crystal	symmetry	system	functional	remark	result
Co2Zr3	C2/m, #12	-	r²SCAN	-	magnetization M 0.09 μB per atom
AuBiO2	C2/m, #12	-	HSE06	-	theoretical VBM–CBM gap 1.96 eV
Al2CdSiO6	C2/c, #15	-	r2SCAN shifted to the HSE06 gap	-	n∞ 1.69; ion-clamped dielectric constant 2.86; 589 nm refractive index 1.71; birefringence in the long-wavelength limit 0.047; birefringence (λ = 589 nm) 0.047; Abbe value 54
cubic BAs	F-43m	As on B's site next to C on As's site	HSE06	As_B–C_As(0) can rearrange into a lower defect; As_B–C_As can rearrange into a lower defect	pairing energy for As_B^{•} + C_As′ ⇌ (As_B–C_As)^{×} (positive means attraction) 1.58 eV
AgYS2	C2/m, #12	V_Y^{×}, 32-atom cell	GGA-PBEsol	-	theoretical max. energy gap near EF 1.726 eV; theoretical energy gap between occupied and unoccupied states 0.000 eV
La2Ag2As3	C2/m	-	r2SCAN shifted to the HSE06 gap	-	n∞ 4.06; ion-clamped dielectric constant 16.5; 589 nm refractive index 4.20; birefringence in the long-wavelength limit 0.391; birefringence (λ = 589 nm) 1.049; photon energy hν at the 1 per micron onset of direct absorption 0.79 eV
Sr2GeO4 (strontium orthogermanate)	Ama2, #40	-	HSE06	-	theoretical VBM–CBM gap 4.97 eV
HgInSCl	R3m	-	r2SCAN+rVV10	-	theoretical VBM–CBM gap 1.29 eV